Computed values

| formula | space group | functional | result |
|---|---|---|---|
| Ba3Sb2O | #55 | r2SCAN+rVV10 | one-dimensional r.m.s. amplitude of vibration of barium atoms at 298 K 0.112 Å; one-dimensional r.m.s. amplitude of vibration of antimony atoms at 298 K 0.114 Å; one-dimensional r.m.s. amplitude of vibration of oxygen atoms at 298 K 0.123 Å |
| Bi6TeO12 | #148 | r2SCAN+rVV10 | one-dimensional r.m.s. amplitude of vibration of bismuth atoms at 298 K 0.083 Å; one-dimensional r.m.s. amplitude of vibration of tellurium atoms at 298 K 0.074 Å; one-dimensional r.m.s. amplitude of vibration of oxygen atoms at 298 K 0.106 Å |
| BaNd2MnS5 | #140 | DFT-r2SCAN | one-dimensional r.m.s. amplitude of vibration of barium atoms at 298 K 0.113 Å; one-dimensional r.m.s. amplitude of vibration of neodymium atoms at 298 K 0.088 Å; one-dimensional r.m.s. amplitude of vibration of manganese atoms at 298 K 0.094 Å; one-dimensional r.m.s. amplitude of vibration of sulfur atoms at 298 K 0.106 Å |
| chalcopyrite BeSiN2 | #122 | DFT-r2SCAN | one-dimensional r.m.s. amplitude of vibration of beryllium atoms at 298 K 0.064 Å; one-dimensional r.m.s. amplitude of vibration of silicon atoms at 298 K 0.047 Å; one-dimensional r.m.s. amplitude of vibration of nitrogen atoms at 298 K 0.053 Å |